{"formula": "CsCl-type TiRu", "case": "+3.6% biaxial strain in the (111) plane", "xc": "PBE", "minimum optical phonon frequency ω_min at the Γ point (imaginary modes negative) [cm⁻¹]": 185.8}
{"formula": "TaSiC2", "sg": "R-3m", "xc": "PBEsol", "minimum optical phonon frequency ω_min at the Γ point (imaginary modes negative) [cm⁻¹]": 160.1, "ρab (phonon-limited, 300 K) [μΩ·cm]": 18.23, "phonon-limited electrical resistivity ρc at 300 K [μΩ·cm]": 14.32, "electron-phonon coupling parameter": 0.507, "mean free path of electrons at 300 K [nm]": 6.988}
{"formula": "PbFCl-type lanthanum fluorosulfide", "case": "+3% biaxial strain in the (001) plane", "xc": "PBEsol", "minimum optical phonon frequency ω_min at the Γ point (imaginary modes negative) [cm⁻¹]": 87.91, "average lattice thermal conductivity at 300 K [W/(m K)]": 3.232, "phonon thermal conductivity perpendicular to the c-axis at 300 K [W/(m K)]": 3.198, "c-axis component of the lattice thermal conductivity tensor at 300 K [W/(m K)]": 3.301, "direction-averaged lattice contribution to the thermal conductivity at 300 K with every element isotopically pure [W/(m K)]": 3.235}
{"formula": "NbCo2Al", "sg": "P4/mmm", "xc": "r2SCAN", "minimum optical phonon frequency ω_min at the Γ point (imaginary modes negative) [cm⁻¹]": 168.0}